{"compound": "Al3NPAs", "space_group": "P3m1", "method": "MACE-MPA-0 (machine-learned potential)", "unit cell volume [Å³]": 106.5, "number of atoms in the cell": 6, "volume per atom [Å³]": 17.75}
{"compound": "YTaN2O", "space_group": "P4mm", "method": "HSE", "unit cell volume [Å³]": 70.02, "number of atoms in the cell": 5}
{"compound": "SnF3", "space_group": "Fm-3m", "method": "r²SCAN", "unit cell volume [Å³]": 658.9, "number of formula units Z": 8}
{"compound": "KGe2V3O9", "space_group": "P63/mmc", "method": "r2SCAN+U", "unit cell volume [Å³]": 409.5, "number of formula units Z": 2}
{"compound": "InLi3Se2", "space_group": "Cmme", "method": "PET-OMat-S (machine-learned potential)", "unit cell volume [Å³]": 750.1, "number of atoms in the cell": 24}
{"compound": "Sr2HfPbO6", "space_group": "I4/m", "method": "SevenNet-l3i5 (machine-learned potential)", "unit cell volume (Z = 2) [Å³]": 291.4}
{"compound": "CaRh2P2", "space_group": "I4/mmm", "method": "GGA-PBE", "unit cell volume [Å³]": 160.4, "number of formula units Z": 2}
{"compound": "ScNbN2", "space_group": "P63/mmc", "method": "r²SCAN", "unit cell volume (8 atoms) [Å³]": 86.40}
{"compound": "WIr2In", "space_group": "P4/mmm", "method": "OFR2", "unit cell volume [Å³]": 62.75, "number of formula units Z": 1, "volume per atom [Å³]": 15.69}
{"compound": "HgIn2NpBr6", "space_group": "R3", "method": "r2SCAN+U", "unit cell volume (hexagonal axes, 30 atoms) [Å³]": 1247}
{"compound": "TiWIrCu", "space_group": "Pm", "method": "r²SCAN", "unit cell volume [Å³]": 115.9, "number of formula units Z": 2, "volume per atom [Å³]": 14.49}
{"compound": "SrZn(CN2)2", "space_group": "Cmcm", "method": "r²SCAN", "unit cell volume (32 atoms) [Å³]": 457.6}
{"compound": "ordered Sn0.2Si0.8", "space_group": "Cm", "method": "GGA-PBE", "unit cell volume [Å³]": 461.5, "number of atoms in the cell": 20, "volume per atom [Å³]": 23.08}
{"compound": "Ga2Al4As3Sb3", "space_group": "Cm", "method": "LDA", "unit cell volume [Å³]": 602.6, "number of atoms in the cell": 24, "volume per atom [Å³]": 25.11}
{"compound": "AgCuPdO2", "space_group": "P-1", "method": "r²SCAN", "unit cell volume (Z = 16) [Å³]": 1023}
{"compound": "ordered Mg0.5Cd0.5SnP2", "space_group": "I-4", "method": "PET-OMAD-S (machine-learned potential)", "unit cell volume [Å³]": 398.7, "number of atoms in the cell": 16}
{"compound": "Na2PSe2S", "space_group": "C2/m", "method": "r2SCAN+rVV10", "unit cell volume (24 atoms) [Å³]": 581.8, "volume per atom [Å³]": 24.24}
{"compound": "Hf4RhPd", "space_group": "Cmmm", "method": "GGA-PBEsol", "unit cell volume [Å³]": 221.9, "number of formula units Z": 2}
{"compound": "CoCu5Al4", "space_group": "P3m1", "method": "HSE", "remark": "doubtful: the run may have ended in a false, metastable or unconverged electronic or spin state", "unit cell volume (Z = 1) [Å³]": 135.7}
{"compound": "NbVO5", "space_group": "Ama2", "method": "GGA-PBEsol", "unit cell volume [Å³]": 567.2, "number of formula units Z": 4}
{"compound": "Fe5Ga2B2", "space_group": "Cmce", "method": "r²SCAN", "unit cell volume (36 atoms) [Å³]": 390.2, "volume per atom [Å³]": 10.84}
{"compound": "LiOH", "space_group": "R3m", "method": "GGA-PBE", "unit cell volume (hexagonal axes) [Å³]": 71.05, "number of formula units Z": 3, "volume per atom [Å³]": 7.894}
{"compound": "Cr4AlB5", "space_group": "Cmcm", "method": "r²SCAN", "unit cell volume (Z = 4) [Å³]": 346.0}
{"compound": "Ba3AgSbO6", "space_group": "R-3c", "method": "r²SCAN", "unit cell volume (hexagonal axes, Z = 6) [Å³]": 1113}
{"compound": "GaCrGeS5", "space_group": "P1", "method": "r2SCAN+rVV10", "unit cell volume (48 atoms) [Å³]": 998.4}
{"compound": "Ba2Au3Pb", "space_group": "Pmm2", "method": "BLYP", "unit cell volume (Z = 1) [Å³]": 194.1}
{"compound": "NbO2F", "space_group": "Imma", "method": "r²SCAN", "unit cell volume (Z = 12) [Å³]": 731.0, "volume per atom [Å³]": 15.23}
{"compound": "Nb5W4Mo", "space_group": "P4/mmm", "method": "HSE", "unit cell volume [Å³]": 166.1, "number of formula units Z": 1}
{"compound": "LaBi2O4Cl", "space_group": "C2/c", "method": "GGA-PBE", "unit cell volume (32 atoms) [Å³]": 633.6}
{"compound": "LaLi4In", "space_group": "Cmmm", "method": "HSE", "unit cell volume (Z = 2) [Å³]": 271.1}
{"compound": "Hf2B", "space_group": "R-3m", "method": "LDA", "unit cell volume (hexagonal axes) [Å³]": 276.8, "number of formula units Z": 6}
{"compound": "NbNiBe2", "space_group": "R-3m", "method": "r²SCAN", "unit cell volume (hexagonal axes) [Å³]": 396.4, "number of formula units Z": 9, "volume per atom [Å³]": 11.01}